Simulation summary

orthorhombic LiMgN was studied in DFT (r2SCAN), where its rms displacement at 298 K (Li, a) equals 0.120 Å, its rms displacement at 298 K (Li, b) equals 0.099 Å, its rms displacement at 298 K (Li, c) equals 0.102 Å, its rms displacement at 298 K (Mg, a) equals 0.069 Å, its rms displacement at 298 K (Mg, b) equals 0.075 Å and its rms displacement at 298 K (Mg, c) equals 0.073 Å. Ba3SrO4 (space group Cmmm) was studied in DFT (r2SCAN), where its rms displacement at 298 K (Ba, a) equals 0.094 Å, its rms displacement at 298 K (Ba, b) equals 0.094 Å, its rms displacement at 298 K (Ba, c) equals 0.092 Å, its rms displacement at 298 K (Sr, a) equals 0.093 Å, its rms displacement at 298 K (Sr, b) equals 0.093 Å and its rms displacement at 298 K (Sr, c) equals 0.099 Å. ScZr3Sb2 (space group I4mm) was studied in DFT (r2SCAN), where its rms displacement at 298 K (Sc, c) equals 0.078 Å, its rms displacement at 298 K (Sc, perpendicular to c) equals 0.093 Å, its rms displacement at 298 K (Zr, c) equals 0.071 Å, its rms displacement at 298 K (Zr, perpendicular to c) equals 0.099 Å, its rms displacement at 298 K (Sb, c) equals 0.069 Å and its rms displacement at 298 K (Sb, perpendicular to c) equals 0.082 Å. Within r2SCAN+U, Ba2LaMoO6 (space group P21/c) is found to have a rms displacement at 298 K (Mo, a) of 0.063 Å, a rms displacement at 298 K (Mo, b) of 0.062 Å, a rms displacement at 298 K (Mo, c) of 0.064 Å, a rms displacement at 298 K (O, a) of 0.116 Å, a rms displacement at 298 K (O, b) of 0.124 Å and a rms displacement at 298 K (O, c) of 0.116 Å.